DFT results

When InAu2Y2 [P4/mbm] is calculated with r2SCAN meta-GGA, the σ_abs/V for a small spherical nanoparticle in water at λ = 400–700 nm is 20 μm²/μm³ and the σ_abs/V for a small spherical nanoparticle in water at λ = 700–1350 nm is 4.5 μm²/μm³.
We ran r2SCAN meta-GGA on Mg4Ca3Sr2 [P-3m1] and found that its σ_abs/V for a small spherical nanoparticle in water at λ = 400–700 nm is 44 μm²/μm³ and its σ_abs/V for a small spherical nanoparticle in water at λ = 700–1350 nm is 6.2 μm²/μm³.
When ZrIr6Al5 [Cmmm] is calculated with r2SCAN meta-GGA, the σ_abs/V for a small spherical nanoparticle in water at λ = 400–700 nm is 14 μm²/μm³ and the σ_abs/V for a small spherical nanoparticle in water at λ = 700–1350 nm is 5.5 μm²/μm³.
When cupric telluride (CuTe) [C2/m] is calculated with r2SCAN meta-GGA, the σ_abs/V for a small spherical nanoparticle in water at λ = 400–700 nm is 23 μm²/μm³ and the σ_abs/V for a small spherical nanoparticle in water at λ = 700–1350 nm is 11 μm²/μm³.
When Mo3CoB3 [Cmcm] is calculated with r2SCAN meta-GGA, the σ_abs/V for a small spherical nanoparticle in water at λ = 400–700 nm is 12 μm²/μm³ and the σ_abs/V for a small spherical nanoparticle in water at λ = 700–1350 nm is 3.6 μm²/μm³.
We ran r2SCAN meta-GGA on hafnium monosulfide (HfS) [P6_3/mmc] and found that its σ_abs/V for a small spherical nanoparticle in water at λ = 400–700 nm is 16 μm²/μm³ and its σ_abs/V for a small spherical nanoparticle in water at λ = 700–1350 nm is 5.6 μm²/μm³.
When Au2Ag2Mg [C2/m] is calculated with r2SCAN meta-GGA, the σ_abs/V for a small spherical nanoparticle in water at λ = 400–700 nm is 31 μm²/μm³ and the σ_abs/V for a small spherical nanoparticle in water at λ = 700–1350 nm is 1.7 μm²/μm³.
We ran r2SCAN meta-GGA on AlZn4Sr2Ge3 [P-4m2] and found that its σ_abs/V for a small spherical nanoparticle in water at λ = 400–700 nm is 10 μm²/μm³ and its σ_abs/V for a small spherical nanoparticle in water at λ = 700–1350 nm is 7.4 μm²/μm³.
When GaNi4Sc [F-43m] is calculated with r2SCAN meta-GGA, the σ_abs/V for a small spherical nanoparticle in water at λ = 400–700 nm is 17 μm²/μm³ and the σ_abs/V for a small spherical nanoparticle in water at λ = 700–1350 nm is 3.8 μm²/μm³.
We ran r2SCAN meta-GGA on Ta2GaC [R-3m] and found that its σ_abs/V for a small spherical nanoparticle in water at λ = 400–700 nm is 14 μm²/μm³ and its σ_abs/V for a small spherical nanoparticle in water at λ = 700–1350 nm is 6.6 μm²/μm³.
When SrCuP [P63/mmc] is calculated with r2SCAN meta-GGA, the σ_abs/V for a small spherical nanoparticle in water at λ = 400–700 nm is 9.5 μm²/μm³ and the σ_abs/V for a small spherical nanoparticle in water at λ = 700–1350 nm is 0.12 μm²/μm³.
When Ga2In3Ca2 [C2/m] is calculated with r2SCAN meta-GGA, the σ_abs/V for a small spherical nanoparticle in water at λ = 400–700 nm is 14 μm²/μm³ and the σ_abs/V for a small spherical nanoparticle in water at λ = 700–1350 nm is 3.7 μm²/μm³.